Formula & Symmetry & Theory & Bare conduction-electron plasma energy E$_{p}$ [eV] & Lowest principal unscreened plasma frequency [eV] & Lowest plasmon energy [eV] & −ε$_{1}$/ε$_{2}$ at 633 nm & Solar absorptivity of the opaque material [%] & Daylight transmission at 10 nm thickness [%] \\
\hline
LiSn$_{2}$SbTe$_{4}$ & #10 & r2SCAN+rVV10 & 1.79 & 1.12 & 15.33 & 0.37 & 36 & 20 \\